Computed values

At the r²SCAN level, MgTiPt2 (space group P4/mmm) shows a nearest-neighbour bond length d(Ti–Pt) of 2.73 Å and a nearest-neighbour bond length d(Mg–Pt) of 2.78 Å.

At the r²SCAN+U level, In2CrWO8 (space group Cmmm) shows a nearest-neighbour bond length d(Cr–O) of 1.83 Å, a nearest-neighbour bond length d(W–O) of 1.90 Å and a nearest-neighbour bond length d(In–O) of 2.11 Å.

According to r²SCAN, Er6Co30P19 (erbium cobalt phosphide) (space group P-6) has a nearest-neighbour bond length d(Co–P) of 2.10 Å and a nearest-neighbour bond length d(Er–P) of 2.77 Å.

According to r²SCAN, intermetallic La5Ru3Ga2 (space group I213) has a nearest-neighbour bond length d(Ru–Ga) of 2.63 Å and a nearest-neighbour bond length d(La–Ru) of 2.80 Å.

According to r²SCAN, Ni3RhSe4 (nickel rhodium selenide) (space group P-43m) has a nearest-neighbour bond length d(Ni–Se) of 2.34 Å and a nearest-neighbour bond length d(Rh–Se) of 2.44 Å.

At the r²SCAN level, YFeCoSi2 (yttrium iron cobalt silicide) (space group I-4m2) shows a nearest-neighbour bond length d(Co–Si) of 2.26 Å, a nearest-neighbour bond length d(Fe–Si) of 2.26 Å and a nearest-neighbour bond length d(Y–Si) of 3.05 Å.

According to r²SCAN+U+rVV10, AgCrI4 (silver chromium iodide) (space group C2/m) has a nearest-neighbour bond length d(Cr–I) of 2.77 Å and a nearest-neighbour bond length d(Ag–I) of 2.97 Å.

According to r²SCAN, RaIrF6 (radium iridium fluoride) (space group R-3) has a nearest-neighbour bond length d(Ir–F) of 1.95 Å and a nearest-neighbour bond length d(Ra–F) of 2.87 Å.